Calculated properties

At the r²SCAN level, orthorhombic MoMg2SrN4 (space group Pmn21) shows a mean phonon frequency (Sr) of 140 cm-1, a mean phonon frequency (Mg) of 306 cm-1, a mean phonon frequency (Mo) of 285 cm-1 and a mean phonon frequency (N) of 507 cm-1.
According to r²SCAN+U, CaNi3(P2O7)2 (space group P21/c) has a mean phonon frequency (Ca) of 168 cm-1, a mean phonon frequency (Ni) of 214 cm-1, a mean phonon frequency (P) of 648 cm-1 and a mean phonon frequency (O) of 533 cm-1.
According to r²SCAN, Tm2Ni2Al (space group Immm) has a mean phonon frequency (Tm) of 94 cm-1, a mean phonon frequency (Ni) of 147 cm-1 and a mean phonon frequency (Al) of 265 cm-1.
At the r²SCAN+U level, trigonal Ta2NiO6 (space group P321) shows a mean phonon frequency (Ni) of 229 cm-1, a mean phonon frequency (Ta) of 177 cm-1 and a mean phonon frequency (O) of 467 cm-1.
According to r²SCAN, KNO3 phase IV (space group Pnma) has a mean phonon frequency (K) of 117 cm-1, a mean phonon frequency (N) of 934 cm-1 and a mean phonon frequency (O) of 448 cm-1.
At the r²SCAN level, monoclinic RuLa2Ba4SbO12 (space group C2/m) shows a mean phonon frequency (Ba) of 90 cm-1, a mean phonon frequency (La) of 152 cm-1, a mean phonon frequency (Ru) of 261 cm-1, a mean phonon frequency (Sb) of 244 cm-1 and a mean phonon frequency (O) of 359 cm-1.
According to r²SCAN+U, orthorhombic FeLi3Na2O4 (space group Pnnm) has a mean phonon frequency (Na) of 184 cm-1, a mean phonon frequency (Li) of 454 cm-1, a mean phonon frequency (Fe) of 282 cm-1 and a mean phonon frequency (O) of 382 cm-1.
At the r²SCAN+rVV10 level, cubic K3AsS3 (space group P213) shows a mean phonon frequency (K) of 114 cm-1, a mean phonon frequency (As) of 166 cm-1 and a mean phonon frequency (S) of 196 cm-1.
At the r²SCAN level, Sr3V2O3S4 (space group P63) shows a mean phonon frequency (Sr) of 111 cm-1, a mean phonon frequency (V) of 300 cm-1, a mean phonon frequency (O) of 417 cm-1 and a mean phonon frequency (S) of 222 cm-1.
According to r²SCAN+rVV10, BaAg2GeTe3Se (space group P1) has a mean phonon frequency (Ag) of 68 cm-1, a mean phonon frequency (Ba) of 74 cm-1, a mean phonon frequency (Ge) of 187 cm-1, a mean phonon frequency (Te) of 98 cm-1 and a mean phonon frequency (Se) of 127 cm-1.
At the r²SCAN level, Sc2Si3 (space group Fdd2) shows a mean phonon frequency (Sc) of 217 cm-1 and a mean phonon frequency (Si) of 261 cm-1.
According to r²SCAN, MgSiO3 post-perovskite (space group Cmcm) has a mean phonon frequency (Mg) of 304 cm-1, a mean phonon frequency (Si) of 504 cm-1 and a mean phonon frequency (O) of 546 cm-1.